Computed values

According to r2SCAN, BaPd$_2$Au [R$\bar{3}$m] has a reflectance (450 nm) of 43 %, a reflectance (550 nm) of 47 %, a reflectance (633 nm) of 49 % and a reflectance (650 nm) of 50 %. According to r²SCAN+rVV10, Ba6BiAlB6O18 [R-3, rhombohedral] has a volume of 13.7 Å³/atom. At the TASK level, Al$_2$PAs [P$\bar{4}$m2] (-2% (110) biaxial strain) shows a calculated smallest direct gap of 2.182 eV. At the PBEsol level, ScInN$_2$ [Cm] shows a volume of 11.9 Å³/atom. At the r2SCAN level, Mg3RhBi [Pm] shows a unscreened plasma energy of free electrons of 3.50 eV, a least unscreened plasma energy over polarisations of 2.10 eV, a lowest plasmon of 13.33 eV, a plasmonic quality −ε1/ε2 at 633 nm of 0.17, a sunlight absorbed by an opaque piece of 40 % and a daylight through a 10 nm film of 24 %. According to r²SCAN+rVV10, NiCoS$_4$ [P2/m] has a reflectance (450 nm) of 50 %, a reflectance (550 nm) of 53 %, a reflectance (633 nm) of 52 % and a reflectance (650 nm) of 52 %. At the HSE06 level, a random solid solution of Ca$_4$Bi$_{0.467}$Sb$_{1.533}$O [I4/mmm] shows a calculated band gap with spin-orbit coupling of 1.22 eV, a calculated least direct gap of 1.81 eV, a calculated gap bowing of 0.03 eV and a bowing with spin-orbit coupling of 0.19 eV. At the r²SCAN+rVV10 level, TlGeI$_3$ [Pnma] shows a rms displacement at 298 K (Tl, a) of 0.254 Å, a rms displacement at 298 K (Tl, b) of 0.183 Å, a rms displacement at 298 K (Tl, c) of 0.202 Å, a rms displacement at 298 K (Ge, a) of 0.161 Å, a rms displacement at 298 K (Ge, b) of 0.163 Å and a rms displacement at 298 K (Ge, c) of 0.154 Å. According to r2SCAN, ScTi$_2$AlN [P4/mmm] has a nearest neighbours (Ti–N) of 2.07 Å, a nearest neighbours (Sc–N) of 2.17 Å and a nearest neighbours (Sc–Al) of 2.92 Å. According to r²SCAN+rVV10, Cs2NaBP2 [C2/m] has a mean Bader charge (Cs) of 0.74 e, a mean Bader charge (Na) of 0.82 e, a mean Bader charge (B) of -1.07 e and a mean Bader charge (P) of -0.62 e. According to Boltzmann equation in the hybrid HSE06, LiCuO$_2$ [C2/m] (temperature: 300) has a mean width of the phonons, as a share of their frequency, in HSE06 at 300 K of 8.6 %. According to r2SCAN, HfFeGe (11$\bar{2}$1) [P$\bar{6}$2m] (FeGe termination above Hf) has a work function of 4.30 eV. According to r2SCAN, AlGaBa3Si2 [Imm2] has an electrons per atom (filled shells, Ba 5p) of 6.0, a band centre from the Fermi level (filled shells, Ba 5p) of -13.92 eV, an electrons per atom (filled shells, Ga 4s) of 1.2, a band centre from the Fermi level (filled shells, Ga 4s) of -6.54 eV, an electrons per atom (filled shells, Ga 4p) of 2.7 and a band centre from the Fermi level (filled shells, Ga 4p) of -2.48 eV. According to HSE06, Na2AgSnCl8 [P-1] has a sizes of the largest moments within atomic spheres (Ag) of 0.41 μB and a sizes of the largest moments within atomic spheres (Cl) of 0.13 μB. According to r²SCAN+rVV10, I4122 CdAs2(100) on Fddd RuGa2(001) has a work of separation of 1.52 J/m², a shortest distance across of 2.41 Å and an interface dipole of -0.55 eV. According to r2SCAN, Ca2MgPt2 [Immm] has a nearest neighbours (Mg–Pt) of 2.66 Å and a nearest neighbours (Ca–Pt) of 3.06 Å. At the r2SCAN level, Ti$_3$Pt$_7$ [C2/m] shows an interband ε2 (0.5 eV) of 44, an interband ε2 (0.75 eV) of 45, an interband ε2 (1 eV) of 43, an interband ε2 (1.25 eV) of 39, an interband ε2 (1.5 eV) of 31 and an interband ε2 (2 eV) of 33. At the HISS level, LiFeCl$_4$ [I$\bar{4}$] (remark: doubtful: it relaxed to a cell whose proportions differ from the given one's by over 8%; without LO-TO splitting) shows a highest zone-center phonon of 384 cm-1. At the r2SCAN level, LaY5Al3 [P-62m] shows a log moment slope with log volume of 0.77 and a hydrostatic bulk modulus of 53.1 GPa. At the r²SCAN+rVV10 level, Pb2SnCl6 [P42/mnm] shows an electron effective mass of 0.63 m_e. At the r²SCAN+rVV10 level, rubidium pentasulfide [P2$_1$2$_1$2$_1$] shows a bulk modulus of 16 GPa. According to PBE, rutile titanium dioxide has an elastic constant C33 of 474 GPa, an elastic constant C44 of 115 GPa and an elastic constant C66 of 212 GPa. As measured, it has a C33 of 484 GPa (rutile, single crystal, 298 K, adiabatic), a C44 of 125 GPa (rutile, single crystal, 293 K) and a C66 of 194 GPa (rutile, single crystal, 293 K). At the r2SCAN level, Hf$_2$ZrSb [Cmcm] shows an absorption of a small sphere in water (400 to 700 nm) of 15 μm²/μm³ and an absorption of a small sphere in water (700 to 1350 nm) of 4.0 μm²/μm³. According to PET-OMAD-S (machine-learned potential), Cd$_2$MgSeTe$_2$ [C2] has a lowest optical phonon at the zone centre (negative if imaginary) of 27.37 cm⁻¹, a mean lattice thermal conductivity at 300 K of 0.863 W/(m K) and a mean lattice thermal conductivity at 300 K with a single isotope of each element of 0.866 W/(m K). According to r²SCAN+U, Ba$_2$MnO$_4$ [I4/mmm] has an energy above hull of 27 meV/atom and a density of 6.38 g/cm³. At the r2SCAN level, BaCa2LaPt [P4/mmm] shows a resistivity times mean free path along worst axis of 35.2 ×10⁻¹⁶ Ω m². According to rev-vdW-DF2, bismuth selenoiodide [P$\bar{3}$m1] has a barrier to sliding, at the harder gap if there are two of 3.47 meV/Å². According to r²SCAN+rVV10, α-Al(111)/hexagonal Tm(0001) has a work of separation of 2.72 J/m², a shortest distance across of 2.86 Å and a contact potential of 0.70 eV. At the r²SCAN with HSE06 band edges level, a Zn interstitial in Mg$_4$ZnO$_5$ [C2/m] (remark: further charges may be stable) shows a transition level above valence band (+2/+1) of 3.84 eV, a transition level below conduction band (+2/+1) of 1.56 eV, a transition level above valence band (+1/0) of 4.33 eV and a transition level below conduction band (+1/0) of 1.07 eV. At the r²SCAN+rVV10 level, La$_4$GaSe$_2$S [P2/m] shows a quadrupole coupling size (S) of 1.95 MHz and a highest NQR line (S) of 1.02 MHz. At the r2SCAN level, Hf$_3$CoNi$_2$ [P4/mmm] shows a field gradient Vzz (Co) of -0.49 ×10²¹ V/m², a field gradient's asymmetry (Co) of 0.00, a quadrupole coupling size (Co) of 4.99 MHz, a highest NQR line (Co) of 1.07 MHz, a field gradient Vzz (Ni) of -0.71 ×10²¹ V/m² and a field gradient's asymmetry (Ni) of 0.00. At the r²SCAN+U+rVV10 level, YAgP$_2$S$_6$ [Cc] shows a barrier to sliding of 1.58 meV/Å² and a barrier to sliding, at the harder gap if there are two of 1.58 meV/Å².